When wurtzite GaN is calculated with LDA, the unit cell volume is 44.89 Å³ and the number of formula units Z is 2.